When HoRh2Ge2 in I4/mmm, tetragonal is calculated with r2SCAN meta-GGA, the plasma energy (a) is 3.5 eV and the plasma energy (c) is 5.3 eV.

When RbNb4Cl11 in Pmma, orthorhombic is calculated with r2SCAN meta-GGA, the energy above hull is 0.0 meV/atom, the cohesive energy is 4.22 eV/atom and the density is 3.69 g/cm³.

When Hf11Co4Al9 in Cmmm, orthorhombic is calculated with r2SCAN meta-GGA, the field gradient Vzz (Co) is 7.50 ×10²¹ V/m², the field gradient's asymmetry (Co) is 0.07, the quadrupole coupling size (Co) is 76.2 MHz and the highest NQR line (Co) is 16.3 MHz.

When CoPdAg2In in P3m1, trigonal (+0.8% biaxial strain in the (0001) plane) is calculated with r2SCAN meta-GGA, the lowest optical phonon at the zone centre (negative if imaginary) is 89.34 cm⁻¹.

When Zr3Pd4Bi4 in I-42m, tetragonal is calculated with r2SCAN meta-GGA, the powder d is 373 pm/V, the largest d with pump and harmonic polarised alike is 510 pm/V and the Miller ratio is 0.049 pm/V.

We ran r2SCAN meta-GGA on MnPd4Zn3 in Pmmm, orthorhombic and found that its net moment is 0.59 μB per atom.

We ran HSE06 with spin–orbit coupling on In0.625Al0.125Ga0.25P/In0.625Al0.375As on InP(001) and found that its electron barrier from the first layer into the second is -0.184 eV, its hole barrier from the first layer into the second is -0.191 eV, its calculated first layer's gap is 1.52 eV and its calculated second layer's gap is 1.15 eV.

When Y3ScAl4 in Im-3m, cubic is calculated with r2SCAN meta-GGA, the energy of formation is -0.44 eV per atom.

We ran r2SCAN meta-GGA on BaRh4Si4 in I4/m, tetragonal and found that its bulk modulus is 143 GPa.

We ran r2SCAN+D3(BJ)-ATM on Sc2As in P4/nmm, tetragonal and found that its density of states within about 0.2 eV of the Fermi level is 0.730 states/eV per atom.

When amorphous La83Hf17 oxide is calculated with r2SCAN+rVV10 (remark: a learned potential made the glass), the Cahill-Pohl minimum thermal conductivity at 300 K is 0.71 W/(m K), the Cahill-Pohl minimum thermal conductivity at high temperature is 0.77 W/(m K), the longitudinal speed of sound is 4.43 km/s and the transverse speed of sound is 2.20 km/s.

We ran r2SCAN meta-GGA on ordered LaGa3.5Al0.5 in P-4m2, tetragonal and found that its field gradient Vzz (La) is 2.98 ×10²¹ V/m², its field gradient's asymmetry (La) is 0.18, its quadrupole coupling size (La) is 14.9 MHz, its highest NQR line (La) is 3.17 MHz, its field gradient Vzz (Al) is -2.02 ×10²¹ V/m² and its field gradient's asymmetry (Al) is 0.00.

We ran r2SCAN+SOC on the (001) surface of Pd8GaGe2 in Immm (17.4 Å film) and found that its density of states within about 0.2 eV of the Fermi level is 0.350 states/eV per atom.

We ran r2SCAN+U+rVV10 on K3Cu2MnBr9 in P-3m1 and found that its nearest neighbours (Cu–Br) is 2.54 Å, its nearest neighbours (Mn–Br) is 2.60 Å and its nearest neighbours (K–Br) is 3.60 Å.

When ordered SrS0.5Se0.5 in P4/mmm, tetragonal (-1.5% biaxial strain in the (110) plane) is calculated with r2SCAN meta-GGA, the strain normal to the (110) plane is 0.465 %.

We ran r2SCAN meta-GGA on Ba3Ca12Mg in P4/mmm and found that its interband ε2 (0.5 eV) is 87, its interband ε2 (0.75 eV) is 36, its interband ε2 (1 eV) is 21, its interband ε2 (1.25 eV) is 16, its interband ε2 (1.5 eV) is 11 and its interband ε2 (2 eV) is 5.6.